DFT results

## La3GaO6 (space group Cmc21), La vacancy, site 8b at 0.19 0.39 0.04
HSE06 results
trap level E$_t$ − E$_v$ (+3/+2): 0.37 eV
trap depth E$_c$ − E$_t$ (+3/+2): 5.11 eV
trap level E$_t$ − E$_v$ (+2/+1): 0.66 eV
trap depth E$_c$ − E$_t$ (+2/+1): 4.82 eV
trap level E$_t$ − E$_v$ (+1/0): 1.21 eV
trap depth E$_c$ − E$_t$ (+1/0): 4.27 eV

## calcium hafnium oxide Ca$_2$HfO$_4$ (space group Pbam), interstitial Hf
DD-RSH-CAM results
remark: further charges may be stable
trap level E$_t$ − E$_v$ (+1/0): 6.22 eV
trap depth E$_c$ − E$_t$ (+1/0): 0.78 eV

## hexagonal boron nitride, Mg replacing B adjacent to a missing B atom
r²SCAN results
remark: Mg_B–v_B(-1) has rearranged away from the named sites; Mg_B–v_B(-2) may not be converged; Mg_B–v_B can rearrange into a lower defect
trap level E$_t$ − E$_v$ (-1/-2): 2.54 eV

## cadmium telluride (space group P6$_4$22), Li replacing Cd
r2SCAN+rVV10 with HSE06 band edges results
trap level E$_t$ − E$_v$ (0/-1): 0.01 eV
trap depth E$_c$ − E$_t$ (0/-1): 0.91 eV
expt.: CdTe (F-43m): defect level above the valence band = 58 meV (for Li, acceptor, Cd site, photoluminescence), defect level above the valence band = 0.0578 eV (for Li, acceptor, substitutional, photoluminescence)

## wurtzite AlN (space group P63mc), Pt on Al's site
r2SCAN with HSE06 band edges results
trap level E$_t$ − E$_v$ (0/-1): 3.04 eV
trap depth E$_c$ − E$_t$ (0/-1): 2.56 eV
trap level E$_t$ − E$_v$ (-1/-2): 3.75 eV
trap depth E$_c$ − E$_t$ (-1/-2): 1.85 eV
trap level E$_t$ − E$_v$ (-2/-3): 4.38 eV
trap depth E$_c$ − E$_t$ (-2/-3): 1.22 eV

## MgCdSe2 (space group P3m1), Se on Cd's site
HSE06 results
remark: further charges may be stable
trap level E$_t$ − E$_v$ (+2/+1): 0.33 eV
trap depth E$_c$ − E$_t$ (+2/+1): 2.04 eV
trap level E$_t$ − E$_v$ (+1/0): 0.67 eV
trap depth E$_c$ − E$_t$ (+1/0): 1.69 eV
trap level E$_t$ − E$_v$ (0/-2): 1.88 eV
trap depth E$_c$ − E$_t$ (0/-2): 0.48 eV

## AlCuSeTe (space group Cc), missing Te atom
r2SCAN with HSE06 band edges results
remark: further charges may be stable
trap level E$_t$ − E$_v$ (+2/0): 0.54 eV
trap depth E$_c$ − E$_t$ (+2/0): 1.62 eV
trap level E$_t$ − E$_v$ (0/-2): 1.70 eV
trap depth E$_c$ − E$_t$ (0/-2): 0.46 eV

## CdZnSe2 (space group I-42d), Al on Zn's site
HSE06 results
trap level E$_t$ − E$_v$ (+1/0): 1.88 eV
trap depth E$_c$ − E$_t$ (+1/0): 0.02 eV

## terbium copper antimonide Tb$_3$Cu$_3$Sb$_4$ (space group I$\bar{4}$3d), Zr replacing Tb
HSE06 results
remark: further charges may be stable; 4f levels left out
trap level E$_t$ − E$_v$ (+1/0): 0.58 eV
trap depth E$_c$ − E$_t$ (+1/0): 0.00 eV

## sodium arsenide (space group P6$_3$/mmc), Pr replacing Na, site 4f at 1/3 2/3 0.58
HSE06 results
remark: further charges may be stable; 4f levels left out
trap level E$_t$ − E$_v$ (+2/+1): 0.70 eV
trap depth E$_c$ − E$_t$ (+2/+1): 0.04 eV
trap level E$_t$ − E$_v$ (+1/0): 0.74 eV
trap depth E$_c$ − E$_t$ (+1/0): 0.00 eV

## amorphous Si4O5N2, Ir on Si's site, mean over sites
r²SCAN results
remark: the same calculation in HSE06 failed its lab check in oxides; a learned potential made the glass
trap level E$_t$ − E$_v$ (+1/0): 0.40 eV
trap level E$_t$ − E$_v$ (0/-1): 2.06 eV
trap level E$_t$ − E$_v$ (-1/-2): 3.81 eV

## InNbO4 (space group P2/c), Cl on O's site, site 4g at 0.24 0.12 0.6
r2SCAN with HSE06 band edges results
trap level E$_t$ − E$_v$ (+1/0): 3.91 eV

## AlGeP (space group P3m1), Se replacing P, site 1b at 1/3 2/3 0.08
DD-RSH-CAM results
remark: further charges may be stable
trap level E$_t$ − E$_v$ (+1/0): 1.28 eV
trap depth E$_c$ − E$_t$ (+1/0): 0.04 eV

## Sr2AlNbO6 (space group Fm-3m), O vacancy
DD-RSH-CAM results
trap level E$_t$ − E$_v$ (+2/+1): 4.00 eV
trap depth E$_c$ − E$_t$ (+2/+1): 1.73 eV
trap level E$_t$ − E$_v$ (+1/0): 4.71 eV
trap depth E$_c$ − E$_t$ (+1/0): 1.01 eV
trap level E$_t$ − E$_v$ (0/-1): 4.76 eV
trap depth E$_c$ − E$_t$ (0/-1): 0.97 eV

## MgHg3S4 (space group P-43m), Mg on Hg's site
HSE06 results
remark: further charges may be stable
trap level E$_t$ − E$_v$ (+2/0): 0.05 eV
trap depth E$_c$ − E$_t$ (+2/0): 1.32 eV

## Pb(OH)I (space group Pnma), F on O's site
HSE06 results
trap level E$_t$ − E$_v$ (+1/-1): 2.42 eV
trap depth E$_c$ − E$_t$ (+1/-1): 1.27 eV

## Cu$_2$Ga$_2$S$_3$Te (space group C2), F replacing Te
HSE06 results
trap level E$_t$ − E$_v$ (+1/-1): 1.19 eV
trap depth E$_c$ − E$_t$ (+1/-1): 0.58 eV

## Cd4TeSe3 (space group Pmm2), Se vacancy, site 2g at 0 0.26 0.78
DD-RSH-CAM results
remark: further charges may be stable
trap level E$_t$ − E$_v$ (+2/0): 1.22 eV
trap depth E$_c$ − E$_t$ (+2/0): 0.48 eV

## MgS2O7 (space group P-1), N on O's site, site 2i at 0.22 0.52 0.86
HSE06 results
trap level E$_t$ − E$_v$ (0/-1): 2.86 eV
trap depth E$_c$ − E$_t$ (0/-1): 5.00 eV

## AsCuO$_4$ (space group C2/m), H at an interstitial site
HSE06 results
trap level E$_t$ − E$_v$ (+1/0): 1.16 eV
trap depth E$_c$ − E$_t$ (+1/0): 0.99 eV

## YAM (space group P2$_1$/c), missing Al atom, site 4e at 0.22 0.18 0.63
r2SCAN with HSE06 band edges results
remark: further charges may be stable
trap level E$_t$ − E$_v$ (+3/+2): 1.15 eV
trap depth E$_c$ − E$_t$ (+3/+2): 4.88 eV
trap level E$_t$ − E$_v$ (+2/+1): 1.36 eV
trap depth E$_c$ − E$_t$ (+2/+1): 4.68 eV
trap level E$_t$ − E$_v$ (+1/0): 1.97 eV
trap depth E$_c$ − E$_t$ (+1/0): 4.06 eV

## Cd$_2$K$_3$O$_6$Sb (space group C2/m), In replacing Cd
DD-RSH-CAM results
remark: further charges may be stable
trap level E$_t$ − E$_v$ (+1/0): 4.86 eV
trap depth E$_c$ − E$_t$ (+1/0): 0.05 eV

## C$_{14}$H$_{14}$Cl$_2$N$_4$Zn (space group P2$_1$), missing H atom, site 2a at 0.35 0.9 0.86
HSE06 results
remark: further charges may be stable
trap level E$_t$ − E$_v$ (+1/0): 2.79 eV
trap depth E$_c$ − E$_t$ (+1/0): 2.49 eV
trap level E$_t$ − E$_v$ (0/-1): 3.16 eV
trap depth E$_c$ − E$_t$ (0/-1): 2.12 eV

## BCuSSe (space group Cc), Si replacing B
r2SCAN with HSE06 band edges results
trap level E$_t$ − E$_v$ (+1/-1): 1.89 eV
trap depth E$_c$ − E$_t$ (+1/-1): 0.49 eV